Calculated properties

formula	symmetry	functional	unit cell volume [Å³]	number of formula units Z
Ga4SnO7	Pmn21, orthorhombic	r²SCAN	349.7	2